{"compound": "Rb₂KUTe₄", "space_group": "P2/m, No. 10", "method": "r2SCAN+rVV10", "conventional cell volume (Z = 1) [Å³]": 323.5, "volume per atom [Å³]": 40.44}
{"compound": "Ba4ZrTaRu2O12", "space_group": "R-3m", "method": "MACE-MPA-0 (machine-learned potential)", "volume of the conventional unit cell (hexagonal axes) [Å³]": 891.0, "number of atoms in the cell": 60, "volume per atom [Å³]": 14.85}
{"compound": "Ge₂Sn₂Se₃Te", "space_group": "P4mm, No. 99", "method": "PET-OMAD-S (machine-learned potential)", "unit cell volume (8 atoms) [Å³]": 202.2}
{"compound": "inverse spinel cobalt gallate", "space_group": "Imma, No. 74", "method": "r2SCAN+D3", "volume of the unit cell [Å³]": 283.9, "number of atoms in the cell": 28}